{"formula": "AlB12C2", "sg": "Cm, #8", "xc": "r²SCAN", "unit cell volume (30 atoms) [Å³]": 229.8}
{"formula": "3R-MoSe2", "sg": "R3m", "xc": "rVV10", "unit cell volume (hexagonal axes) [Å³]": 191.6, "number of atoms in the cell": 9}
{"formula": "1T-tin diselenide", "xc": "PBE+D3(BJ)", "cell volume [Å³]": 76.79, "number of formula units Z": 1}
{"formula": "cristobalite-type BAsO4", "sg": "I-4", "xc": "LDA", "unit cell volume (12 atoms) [Å³]": 128.7, "volume per atom [Å³]": 10.73}
{"formula": "AlGeMoO6", "sg": "Cmmm, #65", "xc": "r2SCAN+U", "conventional cell volume [Å³]": 349.6, "number of atoms in the cell": 36}
{"formula": "PtZn2Ga", "sg": "P4/mmm", "xc": "PET-MAD-S 1.6 (machine-learned potential)", "cell volume [Å³]": 58.79, "number of atoms in the cell": 4}
{"formula": "SnCuPF", "sg": "P4/mmm", "xc": "r²SCAN", "conventional cell volume (Z = 1) [Å³]": 68.75, "volume per atom [Å³]": 17.19}
{"formula": "manganese iron gallium oxide MnFeGaO4", "sg": "Imma, #74", "xc": "r²SCAN", "cell volume V (Z = 4) [Å³]": 297.6, "volume per atom [Å³]": 10.63}